Simulation summary

Q: What does r2SCAN give for tetragonal CdGeAs₂ in #115?
A: The unit cell volume (4 atoms) is 101.5 Å³.

Task: estimate the r2SCAN+U+rVV10 result for rhombohedral Co₁₀Ge₃O₁₆ in #166.
Answer: volume of the unit cell (hexagonal axes) 883.9 Å³ and number of formula units Z 3

Task: estimate the PBEsol result for VNbC2 in R-3m.
Answer: unit cell volume (hexagonal axes, Z = 3) 118.8 Å³

Task: estimate the rev-vdW-DF2 result for cubic In₃TaTe₄ in #217.
Answer: unit cell volume (16 atoms) 555.2 Å³

Q: What does PET-OMat-S+D3(BJ) (machine-learned potential) give for Cs4H4TeSSe2 in Cm?
A: The unit cell volume (Z = 2) is 800.1 Å³.

Q: What does revPBE give for rhombohedral In₂AlGaO₆ in #146?
A: The unit cell volume (hexagonal axes) is 339.2 Å³ and the number of atoms in the cell is 30.

Q: What does MACE-MPA-0 (machine-learned potential) give for monoclinic Cu₂HgSnSeTe₃ in #8?
A: The unit-cell volume is 477.5 Å³ and the number of atoms in the cell is 16.

Q: What does PBE give for tetragonal EuB₂C₂ in #140?
A: The unit cell volume (Z = 4) is 222.8 Å³.

Task: estimate the WC result for rhombohedral CsTaBr₆ in #148.
Answer: volume of the conventional unit cell (hexagonal axes, 24 atoms) 818.3 Å³

Task: estimate the r2SCAN result for rhombohedral AgF₃ in #167.
Answer: unit cell volume (hexagonal axes, 24 atoms) 364.1 Å³ and volume per atom 15.17 Å³

Task: estimate the PBEsol result for trigonal Au₂Sb₄Te₃ in #164.
Answer: volume of the conventional unit cell 237.9 Å³ and number of formula units Z 1

Q: What does r2SCAN+rVV10 give for rhombohedral Mg₂ScSbO₆ in #146?
A: The unit-cell volume (hexagonal axes) is 327.0 Å³, the number of formula units Z is 3 and the volume per atom is 10.90 Å³.

Q: What does TM give for triclinic SrAs₂S₄ in #1?
A: The cell volume V (7 atoms) is 175.1 Å³.

Q: What does BLYP give for wolframite-type MnMoO₄?
A: The unit cell volume is 140.8 Å³, the number of atoms in the cell is 12 and the volume per atom is 11.73 Å³.

Task: estimate the PBEsol result for monoclinic Pb₂Bi₂Te₅ in #8.
Answer: unit cell volume (Z = 2) 627.0 Å³

Task: estimate the r2SCAN+rVV10 result for rhombohedral K₂AgIrCl₆ in #148.
Answer: conventional cell volume (hexagonal axes) 720.9 Å³ and number of atoms in the cell 30